First-principles data

formula, symmetry, method, result
cupric oxide, P4_2/mmc, GGA-PBEsol, cell volume V 42.72 Å³; number of atoms in the cell 4
NaAlSnP2, Pnma, r2SCAN+rVV10, volume of the unit cell 466.2 Å³; number of formula units Z 4; volume per atom 23.31 Å³